First-principles data

YV0.75Cr0.25O3 (space group Pnma), configurationally random alloy by HSE => computed band gap 2.48 eV
Zr6PdSe2 (space group P-62m), at 15 GPa by HSE => computed band gap 0.00 eV
K2MnGeTe4 (space group I-42m) by HSE => computed band gap 1.21 eV
ordered Ba0.5Sr0.5O (space group Pbcm), 2 + 2 superlattice by r²SCAN => computed band gap 3.09 eV
double perovskite Ba2ScNbO6 by GGA-PBEsol => computed band gap 2.76 eV
La6YCd (space group P4mm) by r²SCAN => computed band gap 0.00 eV
CsCdYF6 (space group P312) by HSE => computed band gap 7.21 eV
Y2AlSi (space group Pmc2_1) by r²SCAN => computed band gap 0.00 eV
Sc6Al2N (space group Fm-3m) by r²SCAN => computed band gap 0.00 eV
Cu2CdIn2Se3S2 (space group Cm) by HSE => computed band gap 0.96 eV
Cu2Cd0.9Zn0.1GeTe4 (space group I-42m), configurationally random alloy by HSE => computed band gap 0.65 eV
Mn5Nb(PO4)6 (space group P1) by HSE => computed band gap 2.79 eV
Sc3O (space group P6_322) by r²SCAN => computed band gap 0.00 eV
Li2FeGaO4 (space group P2/m) by HSE => computed band gap 3.09 eV
Ho2Si4CN6 (space group P2_1/c) by HSE (remark: 4f levels left out) => computed band gap 4.42 eV
C26H24Cl2N8NiO10S2 (space group P-1) by HSE => computed band gap 3.50 eV
Na2ZnGe2S6 (space group Cc), on the r2SCAN structure by QSGW with the vertex => computed band gap 4.50 eV; vs experimental value: band gap 3.25 eV
europium oxysulfate (space group C2/c) by rVV10 => computed band gap 0.00 eV
KBeGaBr4 (space group P21/m) by r2SCAN+rVV10 => computed band gap 4.11 eV
CoAl7 (space group P2/m) by HSE => computed band gap 0.00 eV
HgIrBr6 (space group C2/m) by r2SCAN+rVV10 => computed band gap 0.00 eV
SrNiPN (space group P4/nmm) by HSE => computed band gap 0.00 eV
Ba2Au2Zn (space group C2/m), -1.6% biaxial strain in the (001) plane by HSE => computed band gap 0.00 eV
HfPt3Se6Te2 (space group P3m1) by r2SCAN+rVV10 => computed band gap 0.00 eV